DFT results

r²SCAN+rVV10 gives In₂ScS₄ (space group C2/m, no. 12) a cell volume of 645.1 Å³, a number of atoms in the cell of 28 and a volume per atom of 23.04 Å³.
DFT-LDA predicts that Al₅PAs₂Sb₂ (space group Imm2, no. 44) has a cell volume (20 atoms) of 482.0 Å³ and a volume per atom of 24.10 Å³.
DFT (PBE) gives Au₂BaS₂ (space group I4/mmm, no. 139) a cell volume (Z = 2) of 230.5 Å³.
HSE06 hybrid DFT gives BaRa₃O₄ (space group Cmmm, no. 65) a cell volume (16 atoms) of 364.4 Å³.
PBE+D3(BJ) gives HfTe2 (space group P-3m1) a cell volume of 86.00 Å³ and a number of atoms in the cell of 3.
r2SCAN meta-GGA gives HgPb₂Se₃ (space group P-3m1, no. 164) a cell volume (6 atoms) of 163.8 Å³.
DFT (PBEsol) gives Tl3OI (space group Pm-3m) a cell volume of 142.1 Å³, a number of atoms in the cell of 5 and a volume per atom of 28.43 Å³.
DFT (PBE) gives As (space group Pm-3m) a cell volume of 20.37 Å³, a number of atoms in the cell of 1 and a volume per atom of 20.37 Å³.
HSE06 hybrid DFT gives FeFrF₆ (space group R-3m, no. 166) a cell volume (hexagonal axes) of 458.8 Å³ and a number of atoms in the cell of 24.
r2SCAN meta-GGA predicts that Cr₂Cs₃O₈H (space group C2/m, no. 12) has a cell volume (28 atoms) of 532.0 Å³ and a volume per atom of 19.00 Å³.
PET-OMat-S+D3(BJ) (machine-learned potential) predicts that Na₃Rb₂Br₅ (space group C2/m, no. 12) has a cell volume (20 atoms) of 639.6 Å³.
DFT (PBEsol) predicts that Li2CdSiSe4 (space group I-4) has a cell volume (16 atoms) of 382.2 Å³ and a volume per atom of 23.89 Å³.